Calculated properties

## double perovskite LiLa2NbO6, (010)-oriented surface, 11.5 Å thick
HSE06 results
theoretical VBM–CBM gap: 4.83 eV